| formula | space group | functional | mean electron mass [electron masses] |
|---|---|---|---|
| PuAgBa2O6 | #12 | r²SCAN | 9.10 |
| IrGaSe3 | #62 | r²SCAN | 1.00 |
| Be8Rb6O11 | #2 | r²SCAN | 0.52 |
| CsSbP2O8 | #147 | r²SCAN | 1.20 |
| Cs2FrI3Br6 | #12 | PBEsol | 0.65 |
| Cd3SrCl8 | #166 | r²SCAN+rVV10 | 0.42 |
| La3AsO3 | #148 | r²SCAN | 0.60 |
| SnDy3Na3Se8 | #166 | r²SCAN+rVV10 | 0.25 |